Within r²SCAN, rhombohedral potassium copper chloride KCuCl2 [#166] is found to have a volume of the unit cell (hexagonal axes) of 424.1 Å³ and a number of atoms in the cell of 12.